Calculated properties

At the PBEsol level, hexagonal MoP (at 4 GPa) shows a lowest optical phonon frequency at Γ (imaginary shown as negative) of 421.0 cm^-1, an average linear thermal expansion coefficient at room temperature of 4.739 ppm/K, an in-plane (⊥ c) coefficient of linear thermal expansion at room temperature of 4.739 ppm/K, a linear thermal expansion coefficient parallel to the c axis at room temperature of 4.738 ppm/K, an overall Grueneisen parameter (T = 300 K) of 1.421 and a CP(T = 300 K) of 42.32 J/(mol K).
At the a learned potential, quasi-harmonic to first order, at constant pressure, on a structure that the potential relaxed and DFT didn't level, C2Na2Pd (No. 164) shows a MLIP-predicted specific heat at constant pressure at room temperature of 105.5 J/(mol K).
According to PET-OMAD-S (machine-learned potential), ordered Mg0.5Zn0.5Te (No. 160) has a lowest optical phonon frequency at Γ (imaginary shown as negative) of 37.84 cm^-1, an average linear thermal expansion coefficient at room temperature of 6.886 ppm/K, an overall Grueneisen parameter (T = 300 K) of 0.650, a CP(T = 300 K) of 47.68 J/(mol K) and a S(298.15 K) of 80.02 J/(mol K).
At the PET-OMAD-S (machine-learned potential) level, B3 OZn shows an average linear thermal expansion coefficient at room temperature of 3.330 ppm/K, an overall Grueneisen parameter (T = 300 K) of 0.503, a CP(T = 300 K) of 40.44 J/(mol K) and a S(298.15 K) of 45.78 J/(mol K). In experiments on OZn (P63mc), the Grüneisen parameter is 0.81. In experiments on OZn (hexagonal, P63mc), the linear thermal expansion coefficient is 6.84 10⁻⁶/K. In experiments on OZn (wurtzite, P63mc), the heat capacity is 40.26 J/(mol K) (298 K). In experiments on OZn (zincite, P63mc), the standard entropy is 43.64 J/(mol K) (298 K).